DFT results

Zr4Ir7Sn6 (Im-3m)
functional: r²SCAN
closest Ir–Sn contact distance: 2.67 Å
closest Zr–Ir contact distance: 3.03 Å

wurtzite GaN (P6<sub>3</sub>mc), (Sc<sub>Ga</sub>–Zn<sub>Ga</sub>) defect complex
functional: HSE06
binding energy of the complex for (Sc<sub>Ga</sub>-Zn<sub>Ga</sub>)[0] from Sc<sub>Ga</sub>[0] + Zn<sub>Ga</sub>[0] (positive = bound): 0.03 eV
binding energy of the complex for (Sc<sub>Ga</sub>-Zn<sub>Ga</sub>)[-1] from Sc<sub>Ga</sub>[0] + Zn<sub>Ga</sub>[-1] (positive = bound): 0.03 eV

ZnLiRbF<sub>6</sub> (P312), constrained to the RbLiHgF<sub>6</sub> lattice
functional: HSE06
remark: doubtful: a missing or small moment may come from starting with too little spin, or none
frequency of the lowest Γ-point optical mode (negative values denote imaginary frequencies): -440.6 1/cm

Al<sub>3</sub>AuY (I4mm), (101) face, terminated by Al over Al and Au
functional: r²SCAN
work function φ: 4.47 eV

TaFe2 (P63/mmc), dilute Te solute
functional: r²SCAN
remark: it replaces Fe; with a chemical potential of -0.05 eV for the replaced atom
enthalpy of dissolution of the solute from its elemental form: 0.78 eV

Al<sub>7</sub>Ag<sub>5</sub> (Pmm2)
functional: r²SCAN
interband imaginary permittivity ε″ at 0.5 eV: 198
interband imaginary permittivity ε″ at 0.75 eV: 117
interband imaginary permittivity ε″ at 1 eV: 74
interband imaginary permittivity ε″ at 1.25 eV: 52
interband imaginary permittivity ε″ at 1.5 eV: 37
interband imaginary permittivity ε″ at 2 eV: 23

MoVSc<sub>2</sub>O<sub>6</sub> (R3)
functional: HSE06
largest sphere-integrated Mo moment magnitude: 1.66 Bohr magnetons
largest sphere-integrated V moment magnitude: 1.55 Bohr magnetons

Sr2IrO4 (I41/acd), (001) surface, ending in O over Sr
functional: r²SCAN
work function φ: 2.25 eV